First-principles data

Ba2SnP2 in Pnma by r²SCAN+rVV10 -> unit cell volume 695.8 Å³, number of formula units Z 4
ZnCd₅Se₃TeS₂ in #6 by GGA-PBEsol -> cell volume (12 atoms) 322.2 Å³
Ni3Ge2 in Pnma by r2SCAN meta-GGA -> unit cell volume (20 atoms) 249.8 Å³
LiAgGa₂Se₄ in #82 by HISS -> volume of the unit cell (Z = 2) 382.4 Å³
hcp Nb in #194 by DFT-LDA -> cell volume 35.05 Å³, number of atoms in the cell 2
LaLu₅Nb₂O₁₄ in #12 by HSE06 hybrid DFT -> cell volume V 570.0 Å³, number of atoms in the cell 44
NiIn4 in I4/mmm by GGA-PBEsol -> unit cell volume (Z = 2) 210.9 Å³
ZrNb₃Cr₂Mn₆ in #8 by r2SCAN meta-GGA -> unit-cell volume 363.1 Å³, number of formula units Z 2
CoAgAs in #62 by r²SCAN+rVV10 -> conventional cell volume 177.6 Å³, number of formula units Z 4, volume per atom 14.80 Å³
Cs₂GeCl₄Br₂ in #139 by GGA-PBEsol -> unit-cell volume (18 atoms) 552.0 Å³
NaRhSe2 in P-3m1 by PET-OMat-S (machine-learned potential) -> volume of the unit cell (Z = 1) 84.07 Å³
In2AlGaSSe3 in Pm by rev-vdW-DF2 -> conventional cell volume 211.1 Å³, number of formula units Z 1
HgSnS₂ in #166 by GGA-PBEsol -> cell volume (hexagonal axes, 24 atoms) 523.7 Å³
Cs₃RbGa₄H₄ in #6 by SevenNet-0 (machine-learned potential) -> cell volume V 447.3 Å³, number of formula units Z 1
sulvanite-type Cu₃NbSe₄ by GGA-PBEsol -> cell volume (Z = 1) 175.7 Å³, volume per atom 21.96 Å³
ZnGaNO in #26 by r2SCAN meta-GGA -> volume of the unit cell (Z = 2) 93.74 Å³, volume per atom 11.72 Å³
YNi₂P₂ in #70 by r2SCAN meta-GGA -> cell volume (40 atoms) 596.5 Å³
NaInSe₂ in #166 by HSE06 hybrid DFT -> unit cell volume (hexagonal axes) 289.7 Å³, number of formula units Z 3, volume per atom 24.14 Å³
TlSnTe₂ in #164 by r²SCAN+rVV10 -> cell volume V (Z = 1) 130.6 Å³, volume per atom 32.65 Å³
cubic InN by GGA-PBE -> volume of the unit cell 129.1 Å³, number of formula units Z 4, volume per atom 16.14 Å³
NdTm₃S₆ in #11 by r2SCAN meta-GGA -> unit cell volume (Z = 2) 457.8 Å³
RbHg2AlTe4 in I222 by HSE06 hybrid DFT -> volume of the unit cell (Z = 2) 621.9 Å³, volume per atom 38.87 Å³
CdSe in #225 by SCAN+rVV10 -> unit-cell volume (Z = 4) 181.9 Å³
ZrTiSi₂ in #11 by WC -> conventional cell volume 129.0 Å³, number of formula units Z 2